Simulation summary

CdZn3Se4 in P-4m2, Sb substituting for Se (next to 4 Zn), 1 in 16 by HSE06 (remark: doubtful: the k-mesh, or the interpolation on it, may be too coarse) => net spin moment of the cell 1 μB, largest spin moment on one atom 0.410 μB
Ag2HgGeO4 in C2 by r2SCAN => calculated band gap 0.25 eV
zinc(II) oxide, zinc-site silver paired with zinc-site gallium (Ag_Zn–Ga_Zn) by PBE0 => transition level above valence band (+1/0) 1.13 eV
Cs2CuF4 in Cmce, at 300 K by r2SCAN => lattice thermal conductivity (a) 1.0 W/(m K), lattice thermal conductivity (b) 1.4 W/(m K), lattice thermal conductivity (c) 1.4 W/(m K)